DFT results

With rVV10, we obtain for diamond-cubic Ge in Fd-3m, No. 227 a unit cell volume (8 atoms) of 196.0 Å³. With DFT-r2SCAN, we obtain for HfMn2Pd8 in C2/m, No. 12 a volume of the unit cell of 336.4 Å³ and a number of atoms in the cell of 22. With MACE-MPA-0 (machine-learned potential), we obtain for Cs4NaLiCo2F12 in R3m, No. 160 a conventional cell volume (hexagonal axes) of 1079 Å³, a number of formula units Z of 3 and a volume per atom of 17.98 Å³. With PBE+D3(BJ), we obtain for MoSTe in R3m a volume of the unit cell (hexagonal axes, Z = 3) of 183.4 Å³.